SnPbSe2 (P4/mmm); DFT-PBEsol; cell volume 109.8 Å³; number of atoms in the cell 4
SO2 (P21); rVV10 (remark: doubtful: two programs disagree under rVV10); unit cell volume 105.1 Å³; number of formula units Z 2
CrMnSb2O8 (Cmmm); PET-OMat-S (machine-learned potential) (remark: not the ground state); cell volume V 276.3 Å³; number of atoms in the cell 24; volume per atom 11.51 Å³
W2MoSi6 (Fmmm); SevenNet-0 (machine-learned potential); volume of the conventional unit cell (Z = 4) 492.5 Å³